Calculated properties

compound  method  direction-averaged linear CTE at 300 K from PBEsol [10⁻⁶/K]  PBEsol mean coefficient of linear thermal expansion (CLTE) between 300 and 1000 K [10⁻⁶/K]  average Grüneisen parameter at 300 K (PBEsol)  (∂P/∂T)_V at 300 K from PBEsol [MPa/K]
antiperovskite PbLa3C  PBEsol, quasi-harmonic to first order  6.0  6.2  0.78  1.15